* Ta2Pd3S8 in Pbam: r²SCAN elastic stiffness constant C44 12.3 GPa, elastic stiffness constant C55 15.9 GPa, elastic stiffness constant C66 31.5 GPa
* Fe2Na14O9 in P-1: r²SCAN+U average Bader volume of Na 9.1 Å^3, average Bader volume of Fe 13.4 Å^3, average Bader volume of O 21.5 Å^3
* Y2TeSe2 in Immm: r²SCAN+rVV10 shifted to the HSE06 gap calculated absorption edge offset above Eg 0.43 eV, direct absorption edge (α = 10 μm⁻¹) 2.79 eV, α at 589 nm (direct transitions only) 0.00 per μm, ideal solar conversion efficiency of a 0.5 micron thick PV cell without phonon-assisted absorption 8.8 %
* Cs2Cu2US4 in C2/m: r²SCAN+rVV10 CBM effective mass 9.80 m_e
* LaAg2NaCl6 in R-3: r²SCAN+rVV10 calculated band-gap energy 3.77 eV
* PdV5 in P4/mmm, at the lattice parameters of Ti5Pd: HSE (remark: without LO-TO splitting) highest Γ-point phonon frequency 289 1/cm
* CdBr2 in P3m1: r²SCAN+D3(BJ) (remark: without LO-TO splitting) highest Γ-point phonon frequency 184 1/cm
* Au6InSb in Pmm2, -1.5% uniaxial strain along [100]: r²SCAN average volume per atom 18.9 Å³/atom